## Ga$_2$Se$_3$ (space group No. 160)
r2SCAN+rVV10 results
conventional cell volume (hexagonal axes, 15 atoms): 350.6 Å³
volume per atom: 23.37 Å³

## ThNi$_2$In (space group No. 51)
r²SCAN results
conventional cell volume: 151.6 Å³
number of formula units Z: 2
volume per atom: 18.95 Å³

## RbRuF$_6$ (space group No. 166)
MS-B86bl results
conventional cell volume (hexagonal axes, Z = 3): 467.7 Å³

## AgMgHBr$_2$ (space group No. 47)
MACE-MPA-0 (machine-learned potential) results
conventional cell volume: 103.6 Å³
number of atoms in the cell: 5

## Rb$_3$La$_3$NpS$_8$ (space group No. 166)
r2SCAN+rVV10 results
conventional cell volume (hexagonal axes): 1427 Å³
number of formula units Z: 3
volume per atom: 31.72 Å³

## ordered Mg$_{0.5}$Zn$_{0.5}$S (space group No. 122)
r²SCAN results
conventional cell volume (16 atoms): 336.6 Å³

## Ca$_2$BeN$_2$ (space group No. 139)
r²SCAN results
conventional cell volume: 144.2 Å³
number of atoms in the cell: 10

## Ga3PAs2 (space group P3m1)
PBE+D3(BJ) results
conventional cell volume: 133.8 Å³
number of atoms in the cell: 6
volume per atom: 22.30 Å³

## In3GaP3As (space group Cm)
r²SCAN results
conventional cell volume: 398.9 Å³
number of formula units Z: 2

## rock-salt LiH
r2SCAN+D3 results
conventional cell volume: 61.44 Å³
number of formula units Z: 4

## Ni$_5$Pt$_2$Cu (space group No. 139)
r²SCAN results
conventional cell volume (16 atoms): 191.7 Å³
volume per atom: 11.98 Å³

## ordered ZnIn$_{0.5}$Ga$_{0.5}$ (space group No. 123)
SevenNet-l3i5 (machine-learned potential) results
conventional cell volume: 77.52 Å³
number of atoms in the cell: 4